| Crystal | Symmetry | Theory | Result | measured |
|---|---|---|---|---|
| monoclinic MnY4S7 | Cm, monoclinic | r²SCAN | Ps 26.0 μC cm⁻²; upper bound on the polarization switching barrier 25.5 meV/atom; upper bound on the polar well depth 10.3 meV/atom; upper bound on the theoretical polarization switching field 27.7 MV/cm; total-energy difference E(nonpolar reference) − E(polar) 10.3 meV/atom | - |
| monoclinic ordered W0.125Mo0.875O3 | Cm, monoclinic | r2SCAN+U, at 0 K, by one route | Ps 4.3 μC cm⁻² | - |
| hexagonal V3Ca5O13 | P63/m, hexagonal | r²SCAN | Ps 0.0 μC cm⁻² | - |
| orthorhombic InGd3O6 | Cmc21, orthorhombic | r²SCAN | Ps 27.1 μC cm⁻²; upper bound on the polarization switching barrier 92.1 meV/atom; upper bound on the polar well depth 92.1 meV/atom; upper bound on the theoretical polarization switching field 107 MV/cm; total-energy difference E(nonpolar reference) − E(polar) 92.1 meV/atom | - |
| orthorhombic KH2PO4 (KDP) | Fdd2, orthorhombic | r²SCAN | Ps 6.2 μC cm⁻²; upper bound on the polarization switching barrier 9.8 meV/atom; upper bound on the polar well depth 9.8 meV/atom; upper bound on the theoretical polarization switching field 30.8 MV/cm; total-energy difference E(nonpolar reference) − E(polar) 9.8 meV/atom | spontaneous polarisation 4.95 μC/cm² (maximum, far below Curie point) |
| triclinic Mo2ZnO4 | P-1, triclinic | r2SCAN+U | Ps 0.0 μC cm⁻² | - |